DFT results

- La3Pd7Sb4 in C2/m: r2SCAN elastic constant (C44) 47.0 GPa, elastic constant (C55) 26.3 GPa, elastic constant (C66) 37.8 GPa, elastic constant (C15) -6.2 GPa, elastic constant (C25) -2.5 GPa, elastic constant (C35) 5.8 GPa